DFT results

r2SCAN+U+rVV10, by a search for non-collinear orders gives Fe9(OH)27·5H2O (space group P1) a net moment with spins free to turn of 0.00 μB per formula unit.